{"compound": "Rb2ZrCl8", "space_group": "C2/m", "method": "r2SCAN+rVV10", "electron DOS effective mass [mₑ]": 9.5, "effective density of states at the conduction band edge at 300 K [cm^-3]": 7.4e+20, "E_CB2 − E_CB1 [eV]": 0.72, "effective mass of holes [mₑ]": 4.1, "density-of-states mass md* for holes [mₑ]": 3.9, "valence band effective density of states Nv at 300 K [cm^-3]": 1.9e+20}
{"compound": "YBaF5", "space_group": "C2/c", "method": "DFT-r2SCAN", "electron DOS effective mass [mₑ]": 0.64, "effective density of states at the conduction band edge at 300 K [cm^-3]": 1.3e+19, "E_CB2 − E_CB1 [eV]": 1.38, "effective mass of holes [mₑ]": 1.3, "density-of-states mass md* for holes [mₑ]": 14, "valence band effective density of states Nv at 300 K [cm^-3]": 1.3e+21}
{"compound": "La2CoMnO6", "space_group": "P21/c", "method": "r2SCAN+U", "electron DOS effective mass [mₑ]": 1.3, "effective density of states at the conduction band edge at 300 K [cm^-3]": 3.7e+19, "energy of the next same-spin conduction band above the lowest conduction band [eV]": 0.00, "energy separation to the opposite-spin conduction band minimum [eV]": 0.86, "effective mass of holes [mₑ]": 1.1, "density-of-states mass md* for holes [mₑ]": 1.6}
{"compound": "RbSb2Se4", "space_group": "P-1", "method": "r2SCAN+rVV10", "electron DOS effective mass [mₑ]": 1.3, "effective density of states at the conduction band edge at 300 K [cm^-3]": 3.9e+19, "E_CB2 − E_CB1 [eV]": 0.14, "effective mass of holes [mₑ]": 0.96, "density-of-states mass md* for holes [mₑ]": 1.5, "valence band effective density of states Nv at 300 K [cm^-3]": 4.6e+19}
{"compound": "α-Li3Sc2P3O12", "method": "DFT-r2SCAN", "electron DOS effective mass [mₑ]": 16, "effective density of states at the conduction band edge at 300 K [cm^-3]": 1.7e+21, "E_CB2 − E_CB1 [eV]": 0.00, "effective mass of holes [mₑ]": 4.7, "density-of-states mass md* for holes [mₑ]": 3.8, "valence band effective density of states Nv at 300 K [cm^-3]": 1.9e+20}
{"compound": "zero-dimensional perovskite Cs4PbBr6", "space_group": "R-3c", "method": "r2SCAN+rVV10", "electron DOS effective mass [mₑ]": 1.2, "effective density of states at the conduction band edge at 300 K [cm^-3]": 3.2e+19, "E_CB2 − E_CB1 [eV]": 0.17, "effective mass of holes [mₑ]": 7.2, "density-of-states mass md* for holes [mₑ]": 9.8, "valence band effective density of states Nv at 300 K [cm^-3]": 7.7e+20}
{"compound": "Al4CdSb4S", "space_group": "R3m", "method": "r2SCAN+rVV10", "electron DOS effective mass [mₑ]": 0.19, "effective density of states at the conduction band edge at 300 K [cm^-3]": 2.2e+18, "E_CB2 − E_CB1 [eV]": 0.87, "effective mass of holes [mₑ]": 0.57, "density-of-states mass md* for holes [mₑ]": 1.3, "valence band effective density of states Nv at 300 K [cm^-3]": 3.5e+19}
{"compound": "W3CeRb2O12", "space_group": "R-3m", "method": "DFT-r2SCAN", "electron DOS effective mass [mₑ]": 22, "effective density of states at the conduction band edge at 300 K [cm^-3]": 2.6e+21, "E_CB2 − E_CB1 [eV]": 0.00, "effective mass of holes [mₑ]": 2.8, "density-of-states mass md* for holes [mₑ]": 4.2, "valence band effective density of states Nv at 300 K [cm^-3]": 2.1e+20}
{"compound": "Bi2Ba4O", "space_group": "I4mm", "method": "r2SCAN+rVV10", "electron DOS effective mass [mₑ]": 0.28, "effective density of states at the conduction band edge at 300 K [cm^-3]": 3.8e+18, "E_CB2 − E_CB1 [eV]": 0.28, "effective mass of holes [mₑ]": 0.32, "density-of-states mass md* for holes [mₑ]": 0.85, "valence band effective density of states Nv at 300 K [cm^-3]": 2e+19}
{"compound": "Zn3CeRb2F12", "space_group": "R-3m", "method": "DFT-r2SCAN", "electron DOS effective mass [mₑ]": 42, "effective density of states at the conduction band edge at 300 K [cm^-3]": 6.8e+21, "E_CB2 − E_CB1 [eV]": 0.11, "effective mass of holes [mₑ]": 1.4, "density-of-states mass md* for holes [mₑ]": 3.6, "valence band effective density of states Nv at 300 K [cm^-3]": 1.7e+20}
{"compound": "TiMn2LiO6", "space_group": "P1", "method": "r2SCAN+U", "electron DOS effective mass [mₑ]": 1.4, "effective density of states at the conduction band edge at 300 K [cm^-3]": 4.3e+19, "energy of the next same-spin conduction band above the lowest conduction band [eV]": 1.09, "energy separation to the opposite-spin conduction band minimum [eV]": 1.71, "effective mass of holes [mₑ]": 1.0, "density-of-states mass md* for holes [mₑ]": 0.80}
{"compound": "C13H9IN2O6", "space_group": "P-1", "method": "r2SCAN+rVV10", "electron DOS effective mass [mₑ]": 11, "effective density of states at the conduction band edge at 300 K [cm^-3]": 8.8e+20, "E_CB2 − E_CB1 [eV]": 0.06, "effective mass of holes [mₑ]": 4.6, "density-of-states mass md* for holes [mₑ]": 6.9, "valence band effective density of states Nv at 300 K [cm^-3]": 4.5e+20}
{"compound": "CsKGa2Cl8", "space_group": "R-3", "method": "r2SCAN+rVV10", "electron DOS effective mass [mₑ]": 0.60, "effective density of states at the conduction band edge at 300 K [cm^-3]": 1.2e+19, "E_CB2 − E_CB1 [eV]": 0.59, "effective mass of holes [mₑ]": 12, "density-of-states mass md* for holes [mₑ]": 13, "valence band effective density of states Nv at 300 K [cm^-3]": 1.1e+21}
{"compound": "NbTaAg2O6", "space_group": "P4/mmm", "method": "DFT-r2SCAN", "electron DOS effective mass [mₑ]": 1.3, "effective density of states at the conduction band edge at 300 K [cm^-3]": 3.6e+19, "E_CB2 − E_CB1 [eV]": 0.27, "effective mass of holes [mₑ]": 1.9, "density-of-states mass md* for holes [mₑ]": 4.1, "valence band effective density of states Nv at 300 K [cm^-3]": 2e+20}
{"compound": "YNaRbF5", "space_group": "C2/c", "method": "DFT-r2SCAN", "electron DOS effective mass [mₑ]": 0.61, "effective density of states at the conduction band edge at 300 K [cm^-3]": 1.2e+19, "E_CB2 − E_CB1 [eV]": 1.84, "effective mass of holes [mₑ]": 27, "density-of-states mass md* for holes [mₑ]": 27, "valence band effective density of states Nv at 300 K [cm^-3]": 3.6e+21}
{"compound": "SnCdTl2Te4", "space_group": "I-42m", "method": "r2SCAN+rVV10", "electron DOS effective mass [mₑ]": 0.51, "effective density of states at the conduction band edge at 300 K [cm^-3]": 9.3e+18, "E_CB2 − E_CB1 [eV]": 1.48, "effective mass of holes [mₑ]": 0.41, "density-of-states mass md* for holes [mₑ]": 0.49, "valence band effective density of states Nv at 300 K [cm^-3]": 8.6e+18}
{"compound": "BiLaO3", "space_group": "P21/c", "method": "DFT-r2SCAN", "electron DOS effective mass [mₑ]": 0.76, "effective density of states at the conduction band edge at 300 K [cm^-3]": 1.7e+19, "E_CB2 − E_CB1 [eV]": 1.06, "effective mass of holes [mₑ]": 3.0, "density-of-states mass md* for holes [mₑ]": 4.3, "valence band effective density of states Nv at 300 K [cm^-3]": 2.2e+20}
{"compound": "PaKOS2", "space_group": "P4/mmm", "method": "DFT-r2SCAN", "electron DOS effective mass [mₑ]": 14, "effective density of states at the conduction band edge at 300 K [cm^-3]": 1.3e+21, "E_CB2 − E_CB1 [eV]": 0.00, "effective mass of holes [mₑ]": 0.62, "density-of-states mass md* for holes [mₑ]": 0.97, "valence band effective density of states Nv at 300 K [cm^-3]": 2.4e+19}
{"compound": "Bi3Al2K3", "space_group": "Cmcm", "method": "r2SCAN+rVV10", "electron DOS effective mass [mₑ]": 0.59, "effective density of states at the conduction band edge at 300 K [cm^-3]": 1.1e+19, "E_CB2 − E_CB1 [eV]": 0.88, "effective mass of holes [mₑ]": 0.54, "density-of-states mass md* for holes [mₑ]": 0.66, "valence band effective density of states Nv at 300 K [cm^-3]": 1.3e+19}
{"compound": "YSr2TlCl8", "space_group": "P2/m", "method": "r2SCAN+rVV10", "electron DOS effective mass [mₑ]": 14, "effective density of states at the conduction band edge at 300 K [cm^-3]": 1.3e+21, "E_CB2 − E_CB1 [eV]": 0.00, "effective mass of holes [mₑ]": 1.4, "density-of-states mass md* for holes [mₑ]": 2.7, "valence band effective density of states Nv at 300 K [cm^-3]": 1.1e+20}
{"compound": "Sc2BiRb3Se6", "space_group": "C2/m", "method": "r2SCAN+rVV10", "electron DOS effective mass [mₑ]": 2.0, "effective density of states at the conduction band edge at 300 K [cm^-3]": 7.3e+19, "E_CB2 − E_CB1 [eV]": 0.04, "effective mass of holes [mₑ]": 1.2, "density-of-states mass md* for holes [mₑ]": 4.7, "valence band effective density of states Nv at 300 K [cm^-3]": 2.5e+20}
{"compound": "PtKRbC2", "space_group": "P3m1", "method": "DFT-r2SCAN", "electron DOS effective mass [mₑ]": 0.95, "effective density of states at the conduction band edge at 300 K [cm^-3]": 2.3e+19, "E_CB2 − E_CB1 [eV]": 0.97, "effective mass of holes [mₑ]": 0.48, "density-of-states mass md* for holes [mₑ]": 9.7, "valence band effective density of states Nv at 300 K [cm^-3]": 7.6e+20}
{"compound": "CsBiO3", "space_group": "R-3", "method": "DFT-r2SCAN", "electron DOS effective mass [mₑ]": 0.54, "effective density of states at the conduction band edge at 300 K [cm^-3]": 9.9e+18, "E_CB2 − E_CB1 [eV]": 2.04, "effective mass of holes [mₑ]": 10, "density-of-states mass md* for holes [mₑ]": 25, "valence band effective density of states Nv at 300 K [cm^-3]": 3.1e+21}
{"compound": "MgCaSrSbP", "space_group": "Cmc21", "method": "r2SCAN+rVV10", "electron DOS effective mass [mₑ]": 0.57, "effective density of states at the conduction band edge at 300 K [cm^-3]": 1.1e+19, "E_CB2 − E_CB1 [eV]": 0.59, "effective mass of holes [mₑ]": 0.65, "density-of-states mass md* for holes [mₑ]": 1.2, "valence band effective density of states Nv at 300 K [cm^-3]": 3.4e+19}
{"compound": "Cs3Ca2NpS6", "space_group": "C2/m", "method": "r2SCAN+rVV10", "electron DOS effective mass [mₑ]": 3.4, "effective density of states at the conduction band edge at 300 K [cm^-3]": 1.6e+20, "energy of the next same-spin conduction band above the lowest conduction band [eV]": 0.07, "energy separation to the opposite-spin conduction band minimum [eV]": 0.91, "effective mass of holes [mₑ]": 7.8, "density-of-states mass md* for holes [mₑ]": 4.5}
{"compound": "NiCuGe2O6", "space_group": "C2/c", "method": "r2SCAN+U", "electron DOS effective mass [mₑ]": 9.7, "effective density of states at the conduction band edge at 300 K [cm^-3]": 7.6e+20, "energy of the next same-spin conduction band above the lowest conduction band [eV]": 0.00, "effective mass of holes [mₑ]": 10, "density-of-states mass md* for holes [mₑ]": 10, "valence band effective density of states Nv at 300 K [cm^-3]": 8.4e+20}
{"compound": "ScCoRbCl6", "space_group": "C2", "method": "r2SCAN+U+rVV10", "electron DOS effective mass [mₑ]": 9.7, "effective density of states at the conduction band edge at 300 K [cm^-3]": 7.6e+20, "energy of the next same-spin conduction band above the lowest conduction band [eV]": 0.49, "energy separation to the opposite-spin conduction band minimum [eV]": 0.61, "effective mass of holes [mₑ]": 7.2, "density-of-states mass md* for holes [mₑ]": 5.7}
{"compound": "LiYNiGe", "space_group": "F-43m", "method": "DFT-r2SCAN", "electron DOS effective mass [mₑ]": 3.1, "effective density of states at the conduction band edge at 300 K [cm^-3]": 1.4e+20, "E_CB2 − E_CB1 [eV]": 1.91, "effective mass of holes [mₑ]": 0.35, "density-of-states mass md* for holes [mₑ]": 2.0, "valence band effective density of states Nv at 300 K [cm^-3]": 7.3e+19}
{"compound": "CuSr2Ge2O7", "space_group": "P-421m", "method": "DFT-r2SCAN", "electron DOS effective mass [mₑ]": 25, "effective density of states at the conduction band edge at 300 K [cm^-3]": 3.1e+21, "energy of the next same-spin conduction band above the lowest conduction band [eV]": 1.51, "effective mass of holes [mₑ]": 10, "density-of-states mass md* for holes [mₑ]": 14, "valence band effective density of states Nv at 300 K [cm^-3]": 1.4e+21}
{"compound": "SnRbSeS2", "space_group": "P-1", "method": "r2SCAN+rVV10", "electron DOS effective mass [mₑ]": 0.78, "effective density of states at the conduction band edge at 300 K [cm^-3]": 1.7e+19, "E_CB2 − E_CB1 [eV]": 0.69, "effective mass of holes [mₑ]": 1.8, "density-of-states mass md* for holes [mₑ]": 2.3, "valence band effective density of states Nv at 300 K [cm^-3]": 8.6e+19}
{"compound": "AlLaBa2S5", "space_group": "Cmc21", "method": "r2SCAN+rVV10", "electron DOS effective mass [mₑ]": 0.62, "effective density of states at the conduction band edge at 300 K [cm^-3]": 1.2e+19, "E_CB2 − E_CB1 [eV]": 0.19, "effective mass of holes [mₑ]": 1.3, "density-of-states mass md* for holes [mₑ]": 2.2, "valence band effective density of states Nv at 300 K [cm^-3]": 8.4e+19}
{"compound": "SnLi2Rb2O4", "space_group": "C2/m", "method": "DFT-r2SCAN", "electron DOS effective mass [mₑ]": 0.42, "effective density of states at the conduction band edge at 300 K [cm^-3]": 6.8e+18, "E_CB2 − E_CB1 [eV]": 2.51, "effective mass of holes [mₑ]": 2.6, "density-of-states mass md* for holes [mₑ]": 2.7, "valence band effective density of states Nv at 300 K [cm^-3]": 1.1e+20}